Calculated properties

formula, space group, theory, result
NaLi2(NO3)3, C2/c, r2SCAN meta-GGA, unit-cell volume (60 atoms) 624.6 Å³
TlGeBrI2, Cm, MACE-MPA-0 (machine-learned potential), unit-cell volume 434.0 Å³; number of atoms in the cell 10